{"formula": "KNa3WO5", "sg": "#12", "xc": "r2SCAN meta-GGA", "energy above the ground-state hull [meV atom⁻¹]": 0.0, "cohesive energy of the solid [eV per atom]": 4.79, "calculated density [g/cm³]": 4.22, "DFT+SOC formation energy [eV per atom]": -2.160}
{"formula": "Li2AgScI6", "sg": "#146", "xc": "r2SCAN+rVV10", "energy above the ground-state hull [meV atom⁻¹]": 16, "cohesive energy of the solid [eV per atom]": 3.09, "calculated density [g/cm³]": 4.88, "DFT+SOC formation energy [eV per atom]": -1.142}
{"formula": "Pr(NO3)3·6H2O", "sg": "#2", "xc": "r2SCAN+rVV10", "remark": "4f levels left out", "energy above the ground-state hull [meV atom⁻¹]": 0.0, "calculated density [g/cm³]": 2.41}
{"formula": "Ba2Ce3Se8", "sg": "C2/m", "xc": "r2SCAN+rVV10", "energy above the ground-state hull [meV atom⁻¹]": 114, "cohesive energy of the solid [eV per atom]": 4.96, "calculated density [g/cm³]": 4.87}
{"formula": "RbTaTeO6", "sg": "P-31c", "xc": "r2SCAN meta-GGA", "energy above the ground-state hull [meV atom⁻¹]": 87, "cohesive energy of the solid [eV per atom]": 5.17, "calculated density [g/cm³]": 5.32, "DFT+SOC formation energy [eV per atom]": -2.052}
{"formula": "Li3Cu2W4O16", "sg": "#1", "xc": "r2SCAN meta-GGA", "energy above the ground-state hull [meV atom⁻¹]": 43, "cohesive energy of the solid [eV per atom]": 5.62, "calculated density [g/cm³]": 6.91, "DFT+SOC formation energy [eV per atom]": -2.020, "E_coh with spin-orbit coupling [eV per atom]": 5.56}
{"formula": "Co4B6O13", "sg": "I-43m", "xc": "r2SCAN+U", "energy above the ground-state hull [meV atom⁻¹]": 0.0, "calculated density [g/cm³]": 4.02}
{"formula": "LaY3Al4O12", "sg": "#155", "xc": "r2SCAN meta-GGA", "energy above the ground-state hull [meV atom⁻¹]": 30, "cohesive energy of the solid [eV per atom]": 6.84, "calculated density [g/cm³]": 5.68}
{"formula": "Sr4Rh2TiO9", "sg": "#150", "xc": "r2SCAN meta-GGA", "energy above the ground-state hull [meV atom⁻¹]": 0.0, "cohesive energy of the solid [eV per atom]": 5.58, "calculated density [g/cm³]": 5.78}
{"formula": "Rb3MnCl6", "sg": "#14", "xc": "r2SCAN+U+rVV10", "energy above the ground-state hull [meV atom⁻¹]": 43, "calculated density [g/cm³]": 2.87}
{"formula": "K2BeO2", "sg": "P21/c", "xc": "r2SCAN meta-GGA", "energy above the ground-state hull [meV atom⁻¹]": 1, "cohesive energy of the solid [eV per atom]": 4.24, "calculated density [g/cm³]": 2.49}
{"formula": "NH4MgBr3", "sg": "#173", "xc": "r2SCAN+rVV10", "energy above the ground-state hull [meV atom⁻¹]": 8, "cohesive energy of the solid [eV per atom]": 3.23, "calculated density [g/cm³]": 3.03}
{"formula": "CsCu2TcBr8", "sg": "#12", "xc": "r2SCAN+rVV10", "energy above the ground-state hull [meV atom⁻¹]": 78, "cohesive energy of the solid [eV per atom]": 3.02, "calculated density [g/cm³]": 4.57}
{"formula": "Pd2VO6", "sg": "P42/mnm", "xc": "r2SCAN meta-GGA", "energy above the ground-state hull [meV atom⁻¹]": 48, "cohesive energy of the solid [eV per atom]": 4.53, "calculated density [g/cm³]": 6.42}
{"formula": "CuIn2PuO8", "sg": "#2", "xc": "r2SCAN+U", "energy above the ground-state hull [meV atom⁻¹]": 104, "calculated density [g/cm³]": 7.25, "DFT+SOC formation energy [eV per atom]": -1.808}
{"formula": "CmI3", "sg": "#148", "xc": "r2SCAN+rVV10", "energy above the ground-state hull [meV atom⁻¹]": 11, "cohesive energy of the solid [eV per atom]": 3.65, "calculated density [g/cm³]": 5.94, "total magnetic moment [μB per formula unit]": 0.00, "DFT+SOC formation energy [eV per atom]": -1.491}